Formula & Symmetry & System & Method & Median free path ℓ of the phonons that carry heat [nm] & Median group speed of heat-conducting phonon modes [km s⁻¹] & Median phonon lifetime (heat-carrying modes) [ps] \\
\hline
CuMgRhO$_4$ & Imma, orthorhombic & at 300 K & r²SCAN & 130 & 3.6 & 33 \\
Ba$_3$Si$_2$P$_4$ & C2/c, monoclinic & at 600 K & r2SCAN+rVV10 & 9.6 & 2.0 & 4.0 \\
Nb2Se & C2/m & at 600 K & r²SCAN & 13 & 2.6 & 5.3 \\
Li$_2$B$_2$S$_5$ & Cmcm, orthorhombic & at 300 K & r²SCAN & 19 & 2.1 & 8.4 \\